Calculated properties

Mg2FeSbO6 in R3 was studied in r2SCAN+U, where its vibrational contribution to the entropy at 50 K equals 4 J/(mol K), its vibrational contribution to the entropy at 100 K equals 25 J/(mol K), its vibrational contribution to the entropy at 200 K equals 90 J/(mol K), its vibrational contribution to the entropy at 298 K equals 155 J/(mol K), its vibrational contribution to the entropy at 600 K equals 302 J/(mol K) and its vibrational contribution to the entropy at 1000 K equals 423 J/(mol K).

LaBi3S6 in P21/m was studied in r2SCAN+rVV10, where its vibrational contribution to the entropy at 50 K equals 59 J/(mol K), its vibrational contribution to the entropy at 100 K equals 144 J/(mol K), its vibrational contribution to the entropy at 200 K equals 280 J/(mol K), its vibrational contribution to the entropy at 298 K equals 371 J/(mol K), its vibrational contribution to the entropy at 600 K equals 540 J/(mol K) and its vibrational contribution to the entropy at 1000 K equals 666 J/(mol K).

Measurements on Ca3SiO5 (phase not stated) find a standard entropy of 40.3 cal/(mol K) (298 K). Within DFT-r2SCAN, Ca3SiO5 in P63mc is found to have a vibrational contribution to the entropy at 50 K of 7.2 J/(mol K), a vibrational contribution to the entropy at 100 K of 35.1 J/(mol K), a vibrational contribution to the entropy at 200 K of 105.3 J/(mol K), a vibrational contribution to the entropy at 298 K of 165.6 J/(mol K), a vibrational contribution to the entropy at 600 K of 297.9 J/(mol K) and a vibrational contribution to the entropy at 1000 K of 405.9 J/(mol K).

Ru3Bi3O11 in Pn-3, No. 201 was studied in DFT-r2SCAN, where its vibrational contribution to the entropy at 50 K equals 44 J/(mol K), its vibrational contribution to the entropy at 100 K equals 114 J/(mol K), its vibrational contribution to the entropy at 200 K equals 253 J/(mol K), its vibrational contribution to the entropy at 298 K equals 374 J/(mol K), its vibrational contribution to the entropy at 600 K equals 631 J/(mol K) and its vibrational contribution to the entropy at 1000 K equals 838 J/(mol K).

Experimentally, MnSi (P213) has a standard entropy of 46.5 J/(mol K) (298 K). B20 MnSi in P213 was studied in DFT-r2SCAN, where its vibrational contribution to the entropy at 50 K equals 1.2 J/(mol K), its vibrational contribution to the entropy at 100 K equals 8.0 J/(mol K), its vibrational contribution to the entropy at 200 K equals 27.2 J/(mol K), its vibrational contribution to the entropy at 298 K equals 43.2 J/(mol K), its vibrational contribution to the entropy at 600 K equals 75.2 J/(mol K) and its vibrational contribution to the entropy at 1000 K equals 100.2 J/(mol K).

Within r2SCAN+U, IrNi2ZnO6 in R3, No. 146 is found to have a vibrational contribution to the entropy at 50 K of 10 J/(mol K), a vibrational contribution to the entropy at 100 K of 41 J/(mol K), a vibrational contribution to the entropy at 200 K of 117 J/(mol K), a vibrational contribution to the entropy at 298 K of 186 J/(mol K), a vibrational contribution to the entropy at 600 K of 336 J/(mol K) and a vibrational contribution to the entropy at 1000 K of 457 J/(mol K).

NbRh3 in Pm-3m was studied in DFT-r2SCAN, where its vibrational contribution to the entropy at 50 K equals 6.8 J/(mol K), its vibrational contribution to the entropy at 100 K equals 34.8 J/(mol K), its vibrational contribution to the entropy at 200 K equals 88.0 J/(mol K), its vibrational contribution to the entropy at 298 K equals 124.4 J/(mol K), its vibrational contribution to the entropy at 600 K equals 192.0 J/(mol K) and its vibrational contribution to the entropy at 1000 K equals 242.4 J/(mol K).

Na2Ti3Cl8 in C2/m was studied in r2SCAN+U, where its vibrational contribution to the entropy at 50 K equals 44 J/(mol K), its vibrational contribution to the entropy at 100 K equals 146 J/(mol K), its vibrational contribution to the entropy at 200 K equals 317 J/(mol K), its vibrational contribution to the entropy at 298 K equals 434 J/(mol K), its vibrational contribution to the entropy at 600 K equals 654 J/(mol K) and its vibrational contribution to the entropy at 1000 K equals 818 J/(mol K).

Within r2SCAN+U, Sr2VO4 in P21/c is found to have a vibrational contribution to the entropy at 50 K of 14.0 J/(mol K), a vibrational contribution to the entropy at 100 K of 50.4 J/(mol K), a vibrational contribution to the entropy at 200 K of 119.0 J/(mol K), a vibrational contribution to the entropy at 298 K of 172.2 J/(mol K), a vibrational contribution to the entropy at 600 K of 280.7 J/(mol K) and a vibrational contribution to the entropy at 1000 K of 366.1 J/(mol K).

Ga2ZnTe4 in I-42m, No. 121 was studied in r2SCAN+rVV10, where its vibrational contribution to the entropy at 50 K equals 48.3 J/(mol K), its vibrational contribution to the entropy at 100 K equals 119.7 J/(mol K), its vibrational contribution to the entropy at 200 K equals 221.9 J/(mol K), its vibrational contribution to the entropy at 298 K equals 287.7 J/(mol K), its vibrational contribution to the entropy at 600 K equals 407.4 J/(mol K) and its vibrational contribution to the entropy at 1000 K equals 495.6 J/(mol K).

Within DFT-r2SCAN, Cr4InAgSe8 in F-43m, No. 216 is found to have a vibrational contribution to the entropy at 50 K of 50 J/(mol K), a vibrational contribution to the entropy at 100 K of 160 J/(mol K), a vibrational contribution to the entropy at 200 K of 344 J/(mol K), a vibrational contribution to the entropy at 298 K of 472 J/(mol K), a vibrational contribution to the entropy at 600 K of 707 J/(mol K) and a vibrational contribution to the entropy at 1000 K of 883 J/(mol K).

Na2FeSO4F3 in P21/m, No. 11 was studied in r2SCAN+U, where its vibrational contribution to the entropy at 50 K equals 24 J/(mol K), its vibrational contribution to the entropy at 100 K equals 76 J/(mol K), its vibrational contribution to the entropy at 200 K equals 172 J/(mol K), its vibrational contribution to the entropy at 298 K equals 248 J/(mol K), its vibrational contribution to the entropy at 600 K equals 408 J/(mol K) and its vibrational contribution to the entropy at 1000 K equals 539 J/(mol K).

Ti4Cu3SrO12 in Im-3, No. 204 was studied in DFT-r2SCAN, where its vibrational contribution to the entropy at 50 K equals 16 J/(mol K), its vibrational contribution to the entropy at 100 K equals 74 J/(mol K), its vibrational contribution to the entropy at 200 K equals 226 J/(mol K), its vibrational contribution to the entropy at 298 K equals 364 J/(mol K), its vibrational contribution to the entropy at 600 K equals 666 J/(mol K) and its vibrational contribution to the entropy at 1000 K equals 910 J/(mol K).

Within DFT-r2SCAN, Sr6ScGaB6O18 in R-3, No. 148 is found to have a vibrational contribution to the entropy at 50 K of 32 J/(mol K), a vibrational contribution to the entropy at 100 K of 141 J/(mol K), a vibrational contribution to the entropy at 200 K of 374 J/(mol K), a vibrational contribution to the entropy at 298 K of 570 J/(mol K), a vibrational contribution to the entropy at 600 K of 1002 J/(mol K) and a vibrational contribution to the entropy at 1000 K of 1373 J/(mol K).

Ti3Sr4O10 in I4/mmm, No. 139 was studied in DFT-r2SCAN, where its vibrational contribution to the entropy at 50 K equals 24 J/(mol K), its vibrational contribution to the entropy at 100 K equals 100 J/(mol K), its vibrational contribution to the entropy at 200 K equals 255 J/(mol K), its vibrational contribution to the entropy at 298 K equals 381 J/(mol K), its vibrational contribution to the entropy at 600 K equals 643 J/(mol K) and its vibrational contribution to the entropy at 1000 K equals 852 J/(mol K).

Within DFT-r2SCAN, GaLaOS2 in Pbcm, No. 57 is found to have a vibrational contribution to the entropy at 50 K of 12.5 J/(mol K), a vibrational contribution to the entropy at 100 K of 42.0 J/(mol K), a vibrational contribution to the entropy at 200 K of 96.0 J/(mol K), a vibrational contribution to the entropy at 298 K of 136.5 J/(mol K), a vibrational contribution to the entropy at 600 K of 217.0 J/(mol K) and a vibrational contribution to the entropy at 1000 K of 279.0 J/(mol K).